Calculated properties

monoclinic PdTaF6 (C2/m, monoclinic) | rev-vdW-DF2 | volume of the unit cell 242.8 Å³ | number of atoms in the cell 16
monoclinic Tl3AtCl2 (C2/c, monoclinic) | r²SCAN+rVV10 | volume of the unit cell 867.4 Å³ | number of formula units Z 4
spinel cobalt(II) chromite (Fd-3m, cubic) | r²SCAN+rVV10 | volume of the unit cell (56 atoms) 570.1 Å³
cubic K6YbBr8 (Fm-3m, cubic) | r²SCAN+rVV10 | volume of the unit cell 2194 Å³ | number of formula units Z 4 | volume per atom 36.57 Å³
simple cubic elemental bismuth (Pm-3m, cubic) | SevenNet-l3i5 (machine-learned potential) | volume of the unit cell 35.18 Å³ | number of atoms in the cell 1 | volume per atom 35.18 Å³
In4GaAs2Bi3 (I-4m2) | DFT-PBEsol | volume of the unit cell 658.7 Å³ | number of atoms in the cell 20
elpasolite Cs2NaScF6 (Fm-3m, cubic) | r²SCAN0 | volume of the unit cell 678.8 Å³ | number of atoms in the cell 40 | volume per atom 16.97 Å³
tetragonal CdTh(AsO4)2 (I-4m2, tetragonal) | r²SCAN+rVV10 | volume of the unit cell (24 atoms) 328.1 Å³
hexagonal carborundum (P63, hexagonal) | DFT (r2SCAN) | volume of the unit cell 794.2 Å³ | number of atoms in the cell 76
farringtonite (tribasic magnesium phosphate) | rVV10 | volume of the unit cell (26 atoms) 324.0 Å³
white tin (elemental tin) | DFT-PBE | volume of the unit cell 113.5 Å³ | number of atoms in the cell 4
SrMgTl2Cl6 (R-3) | DFT (LDA) | volume of the unit cell (hexagonal axes, 30 atoms) 792.2 Å³ | volume per atom 26.41 Å³
Ba2TiSnO6 (Fm-3m) | DFT-PBEsol | volume of the unit cell (40 atoms) 532.4 Å³
hexagonal Mg3Y3AuCu2 (P-62m, hexagonal) | DFT (r2SCAN) | volume of the unit cell (9 atoms) 196.4 Å³
tetragonal Sr2Au4GeSb3 (P-4m2, tetragonal) | r²SCAN+rVV10 | volume of the unit cell (10 atoms) 243.6 Å³
trigonal Ga2AlN2P (P3m1, trigonal) | rMS-RPBEl | volume of the unit cell (6 atoms) 84.19 Å³
monoclinic MgNb2Rh3Bi3 (Cc, monoclinic) | DFT (r2SCAN) | volume of the unit cell (Z = 4) 752.4 Å³ | volume per atom 20.90 Å³
rhombohedral RbKCl2F12 (R-3, rhombohedral) | hybrid DFT (HSE06) | volume of the unit cell (hexagonal axes) 751.6 Å³ | number of formula units Z 3 | volume per atom 15.66 Å³
monoclinic Gd4Si3S12 (P21/c, monoclinic) | DFT (r2SCAN) | volume of the unit cell 1788 Å³ | number of atoms in the cell 76 | volume per atom 23.52 Å³
hexagonal NaNbO2 (P63/mmc, hexagonal) | DFT (r2SCAN) | volume of the unit cell (8 atoms) 87.12 Å³ | volume per atom 10.89 Å³
rhombohedral InGa4P2Sb3 (R3m, rhombohedral) | DFT-PBEsol | volume of the unit cell (hexagonal axes) 785.2 Å³ | number of formula units Z 3
cubic thallous arsenate (P-43n, cubic) | DFT-PBEsol | volume of the unit cell 315.0 Å³ | number of formula units Z 2
trigonal FeMnCo2Pd8 (P-31m, trigonal) | DFT (r2SCAN) | volume of the unit cell (12 atoms) 170.9 Å³
GaAl2P2As (I-4m2) | DFT-PBEsol | volume of the unit cell (12 atoms) 253.3 Å³